First-principles data

| crystal | space group | theory | remark | result |
|---|---|---|---|---|
| Sr2MgSbAs | Cmc21 | HSE06+SOC | - | intrinsic Seebeck coefficient along the a axis at 900 K -304 μV K⁻¹; intrinsic Seebeck coefficient along the c axis at 900 K -390 μV K⁻¹ |
| La3Au3Bi4 | I-43d | HSE06+SOC | - | intrinsic thermopower at 300 K -556 μV K⁻¹; intrinsic thermopower at 600 K -322 μV K⁻¹; intrinsic thermopower at 900 K -227 μV K⁻¹ |
| Ag2CuTaTe4 | P-42m | r2SCAN+SOC | - | intrinsic thermopower at 600 K 410 μV K⁻¹; intrinsic thermopower at 900 K 315 μV K⁻¹ |
| MgAgSb | F-43m | HSE06+SOC | - | intrinsic thermopower at 300 K -1 μV K⁻¹; intrinsic thermopower at 600 K -1 μV K⁻¹; intrinsic thermopower at 900 K -1 μV K⁻¹ |
| MgAuO2 | Cmmm | r2SCAN+SOC | The undoped crystal's own electrons and holes change the coefficient by 10 μV/K or more up to 10²⁰ per cm³ at 300 K, up to 10²⁰ at 600 K and up to 10²¹ at 900 K, and the second set's often at heavier doping and lower temperature too. Those values, of which some even have their sign reversed, hang on the overlap, and on giving electrons and holes the same relaxation time. r2SCAN can close a real gap. HSE06 gives these bands a gap of 0.37 eV | intrinsic Seebeck coefficient along the a axis at 300 K 25 μV K⁻¹; intrinsic Seebeck coefficient along the a axis at 600 K 51 μV K⁻¹; intrinsic Seebeck coefficient along the a axis at 900 K 72 μV K⁻¹; Seebeck coefficient S_b of the undoped material at 300 K -119 μV K⁻¹; Seebeck coefficient S_b of the undoped material at 600 K -110 μV K⁻¹; Seebeck coefficient S_b of the undoped material at 900 K -105 μV K⁻¹ |
| Bi2Ge3S6 | R3m | r2SCAN+SOC | The undoped crystal's own electrons and holes change the coefficient by 10 μV/K or more up to 10²¹ per cm³ at 300 K, up to 10²¹ at 600 K and up to 10²¹ at 900 K, and the second set's often at heavier doping and lower temperature too. Those values, of which some even have their sign reversed, hang on the overlap, and on giving electrons and holes the same relaxation time. r2SCAN can close a real gap. HSE06 gives these bands no gap | intrinsic Seebeck coefficient along the a axis at 300 K -16 μV K⁻¹; intrinsic Seebeck coefficient along the a axis at 600 K -25 μV K⁻¹; intrinsic Seebeck coefficient along the a axis at 900 K -28 μV K⁻¹ |
| AgInTeSe | Cc | r2SCAN+SOC | The undoped crystal's own electrons and holes change the coefficient by 10 μV/K or more up to 10¹⁸ per cm³ at 600 K and up to 10¹⁹ at 900 K, and the second set's often at heavier doping and lower temperature too. Those values, of which some even have their sign reversed, hang on the gap, and on giving electrons and holes the same relaxation time. r2SCAN usually makes a gap too narrow. HSE06 gives these bands a gap of 0.81 eV | intrinsic thermopower at 300 K -478 μV K⁻¹; intrinsic thermopower at 600 K -261 μV K⁻¹; intrinsic thermopower at 900 K -180 μV K⁻¹ |
| AgAsSeO6 | P312 | r2SCAN+SOC | The undoped crystal's own electrons and holes change the coefficient by 10 μV/K or more up to 10¹⁸ per cm³ at 600 K and up to 10¹⁹ at 900 K, and the second set's often at heavier doping and lower temperature too. Those values, of which some even have their sign reversed, hang on the gap, and on giving electrons and holes the same relaxation time. r2SCAN usually makes a gap too narrow. HSE06 gives these bands a gap of 1.97 eV | intrinsic thermopower at 600 K -338 μV K⁻¹; intrinsic thermopower at 900 K -232 μV K⁻¹ |
| delafossite CuGaO2 | R-3m | r2SCAN+SOC | The undoped crystal's own electrons and holes change the coefficient by 10 μV/K or more up to 10¹⁸ per cm³ at 900 K, and the second set's often at heavier doping and lower temperature too. Those values hang on the gap, and on giving electrons and holes the same relaxation time. r2SCAN usually makes a gap too narrow. HSE06 gives these bands a gap of 2.43 eV | intrinsic thermopower at 900 K -382 μV K⁻¹ |
| BiAs3S6 | P2_1/m | r2SCAN+SOC | The undoped crystal's own electrons and holes change the coefficient by 10 μV/K or more up to 10¹⁹ per cm³ at 900 K, and the second set's often at heavier doping and lower temperature too. Those values hang on the gap, and on giving electrons and holes the same relaxation time. r2SCAN usually makes a gap too narrow. HSE06 gives these bands a gap of 1.26 eV | intrinsic thermopower at 600 K -293 μV K⁻¹; intrinsic thermopower at 900 K -211 μV K⁻¹ |
| wurtzite gallium(III) antimonide | - | r2SCAN+SOC | The undoped crystal's own electrons and holes change the coefficient by 10 μV/K or more up to 10¹⁹ per cm³ at 600 K and up to 10¹⁹ at 900 K, and the second set's often at heavier doping and lower temperature too. Those values, of which some even have their sign reversed, hang on the gap, and on giving electrons and holes the same relaxation time. r2SCAN usually makes a gap too narrow. HSE06 gives these bands a gap of 0.50 eV | intrinsic thermopower at 300 K -118 μV K⁻¹; intrinsic thermopower at 600 K -156 μV K⁻¹; intrinsic thermopower at 900 K -164 μV K⁻¹ |